| Crystal | Space group | Functional | Result |
|---|---|---|---|
| Ir₅FeMg₂B₂ | P4/mbm | r²SCAN+rVV10 | cell volume V 254.4 Å³; number of formula units Z 2; volume per atom 12.72 Å³ |
| ordered TiIrSi₀.₅Ge₀.₅ | P-6m2 | r2SCAN | cell volume V (6 atoms) 87.89 Å³ |
| ordered Hf₀.₅Ti₁.₅Ga | Pmc2₁ | r2SCAN | cell volume V (12 atoms) 208.7 Å³; volume per atom 17.39 Å³ |
| CsGe | P-43n | r2SCAN | cell volume V 2608 Å³; number of formula units Z 32 |
| Ti2MoB2 | P4/mbm | r2SCAN | cell volume V (10 atoms) 114.5 Å³ |
| weberite-type La3TaO7 | Cmcm | PET-OMat-S (machine-learned potential) | cell volume V (44 atoms) 670.5 Å³; volume per atom 15.24 Å³ |
| AlGaSb₂ | P3m1 | PBEsol | cell volume V 115.8 Å³; number of formula units Z 1 |
| Zn₆MoNb₂ | P6₃/mmc | r2SCAN | cell volume V 517.0 Å³; number of formula units Z 4 |